- glassy HfO₂–SrO–TiO₂ (60 mol% HfO₂, 33 mol% SrO, 7 mol% TiO₂): r2SCAN+rVV10 (remark: a learned potential made the glass) density 7.25 g/cm³
- WTaAl2 [Cmmm]: DFT-PBEsol lowest optical phonon at the zone centre (negative if imaginary) 44.59 cm⁻¹
- CrRh₆Sn [P4/mmm, #123]: DFT-PBEsol calculated band gap 0.0 eV
- chalcopyrite ZnGeSb₂: DFT-r2SCAN volume 28 Å³ per atom
- KNaPrTaO5 [P4/nmm]: DFT-r2SCAN elastic constant (C11) 186 GPa, elastic constant (C12) 39.1 GPa, elastic constant (C13) 46.6 GPa, elastic constant (C33) 116 GPa, elastic constant (C44) 32.0 GPa, elastic constant (C66) 29.7 GPa
- La₂Co₂Sn₂C [C2/m, #12]: DFT-r2SCAN unscreened plasma energy of free electrons 3.21 eV, least unscreened plasma energy over polarisations 2.56 eV, lowest plasmon 13.70 eV, sunlight absorbed by an opaque piece 51 %, daylight through a 10 nm film 29 %, width of hyperbolic range 0.00 eV
- Ac2Te3S2 [Cmmm]: DFT-r2SCAN spin polarisation of the current, negative for the minority spin 0.00 %, lowest plasma frequency of any direction 0.13 eV, highest plasma frequency of any direction 7.19 eV, resistivity times mean free path 23.0 10⁻¹⁶ Ω m², resistivity times mean free path, along the best axis 15.2 10⁻¹⁶ Ω m², root-mean-square Fermi velocity 15.21 10⁵ m/s
- FeRhPd [I4mm, #107]: r2SCAN + spin-orbit coupling magnetic anisotropy constant 1.37 MJ/m³, magnetic anisotropy energy 0.36 meV per magnetic atom, magnetic anisotropy field 2.8 T, magnetic hardness parameter 1.06, bound on the energy product 304 kJ/m³, spin magnetisation 1.24 T
- Sr₂PO₃N [Pnma, #62], vacant N site, in the growth regime where the defect forms most readily: r2SCAN with HSE06 band edges formation energy with Fermi level in mid gap 1.10 eV
- hexagonal elpasolite Cs₂NaAlF₆(011̄2) surface, top layer Cs, then F: DFT-r2SCAN surface energy 0.3 J/m²
- hcp silicon: DFT-r2SCAN density of states within about 0.4 eV of the Fermi level 0.368 states/eV per atom
- amorphous Hf55La36Si9 oxide: DFT-r2SCAN (remark: a learned potential made the glass) static dielectric constant 19.720
- beryllium tungstate (BeWO₄) [P4̄3m, #215]: r2SCAN+U volume 10 Å³ per atom
- Cu3HfSe4 [P-43m]: DFT-r2SCAN interband ε2 (3 eV) 0.76, interband ε2 (5 eV) 5.6
- double perovskite Sr₂NiTeO₆(001) surface [C2/m, #12], top layer half a plane of Ni, then O, from the bulk band edges: r2SCAN+U surface ionization energy 5.2 eV
- Ba₂RuH₆ [Fm3̄m, #225]: DFT-r2SCAN gap slope with pressure 16.1 meV/GPa, calculated gap slope with log volume -0.72 eV, calculated least direct gap slope with log volume -1.53 eV, hydrostatic bulk modulus 44.6 GPa
- ordered Ba₀.₂₅Ca₀.₇₅Te [P6₃/mmc, #194]: r2SCAN+rVV10 electron mass (in the ab plane) 0.53 m_e, electron mass (along c) 0.42 m_e
- Au2S [Pn-3m], -0.8% uniaxial strain along [111]: DFT-PBEsol energy relative to the unstrained cell 0.062 meV/atom, uniaxial stress, positive in tension -0.093 GPa
- Y4TiO4Se4 [C2/m]: r2SCAN + spin-orbit coupling (remark: The undoped crystal's own electrons and holes change the coefficient by 10 μV/K or more up to 10¹⁸ per cm³ at 600 K and up to 10²⁰ at 900 K, and the second set's often at heavier doping and lower temperature too. Those values, of which some even have their sign reversed, hang on the gap, and on giving electrons and holes the same relaxation time. r2SCAN usually makes a gap too narrow. HSE06 gives these bands a gap of 1.18 eV) undoped Seebeck coefficient with scattering by density of states (600 K) -362 μV/K, undoped Seebeck coefficient with scattering by density of states (900 K) -333 μV/K
- ZnTlAsSe [R3m]: PET-OMat-S (machine-learned potential) lowest optical phonon at the zone centre (negative if imaginary) 35.49 cm⁻¹, mean lattice thermal conductivity at 300 K 2.826 W/(m K), lattice thermal conductivity across the c axis at 300 K 2.839 W/(m K), lattice thermal conductivity along the c axis at 300 K 2.799 W/(m K), mean lattice thermal conductivity at 300 K with a single isotope of each element 2.840 W/(m K)
- MgPdAgGe [F4̄3m, #216]: DFT-r2SCAN states at the Fermi level 0.26 per eV per atom
- WMo3Te2Se6 [P3m1], holes: r2SCAN + spin-orbit coupling (remark: The undoped crystal's own electrons and holes change the coefficient by 10 μV/K or more up to 10¹⁸ per cm³ at 600 K and up to 10²⁰ at 900 K, and the second set's often at heavier doping and lower temperature too. Those values, of which some even have their sign reversed, hang on the gap, and on giving electrons and holes the same relaxation time. r2SCAN usually makes a gap too narrow. HSE06 gives these bands a gap of 0.83 eV) Seebeck coefficient at 300 K (doping 1e+18 per cm³) 574 μV/K, Seebeck coefficient at 300 K (doping 1e+19 per cm³) 375 μV/K, Seebeck coefficient at 300 K (doping 1e+20 per cm³) 180 μV/K
- AgCuZnSnSe4 [I-4]: DFT-HSE06 net moment 0.0 μB per atom
- LiAgI₂(112̄0) surface [P3m1, #156]: DFT-r2SCAN surface ionization energy 6.2 eV